Calculated properties

1. tetragonal Rb$_2$CsSiF$_7$ (space group #127): r2SCAN, harmonic high-to-low edge ratio of the lowest-lying vibrational band gap at the r2SCAN level (1 if no gap opens) 1.14, maximum phonon wavenumber at the r2SCAN level 786 1/cm, softest optical mode frequency at the Γ point (r2SCAN, negative for an unstable mode) 52 1/cm, rubidium phonon band centre ω$_{av}$ (r2SCAN) 83 1/cm, one-dimensional root-mean-square displacement of rubidium at 298 K from r2SCAN 0.134 Å, one-dimensional root-mean-square displacement of rubidium at 0 K from r2SCAN 0.0515 Å
2. hexagonal NbKS$_2$ (space group #194): r2SCAN, harmonic high-to-low edge ratio of the lowest-lying vibrational band gap at the r2SCAN level (1 if no gap opens) 1.13, maximum phonon wavenumber at the r2SCAN level 410 1/cm, softest optical mode frequency at the Γ point (r2SCAN, negative for an unstable mode) 53 1/cm, potassium phonon band centre ω$_{av}$ (r2SCAN) 143 1/cm, one-dimensional root-mean-square displacement of potassium at 298 K from r2SCAN 0.108 Å, one-dimensional root-mean-square displacement of potassium at 0 K from r2SCAN 0.057 Å
3. orthorhombic MgCa$_3$Li$_8$F$_{16}$ (space group #25): r2SCAN, harmonic high-to-low edge ratio of the lowest-lying vibrational band gap at the r2SCAN level (1 if no gap opens) 1, maximum phonon wavenumber at the r2SCAN level 660 1/cm, softest optical mode frequency at the Γ point (r2SCAN, negative for an unstable mode) 30 1/cm
4. delafossite copper(I) gallium oxide (space group #166): r2SCAN, harmonic high-to-low edge ratio of the lowest-lying vibrational band gap at the r2SCAN level (1 if no gap opens) 1.11, maximum phonon wavenumber at the r2SCAN level 767 1/cm, softest optical mode frequency at the Γ point (r2SCAN, negative for an unstable mode) 133 1/cm